Crystal	Symmetry	Functional	Remark	Heat of formation [eV per atom]
Co3Sn2S2	R-3m, No. 166	PET-OMat-S (machine-learned potential)	-	-0.36
BaNb2O6 (barium metaniobate)	P4/mmm, No. 123	HSE	doubtful: it includes the strain energy of another functional's geometry	-2.89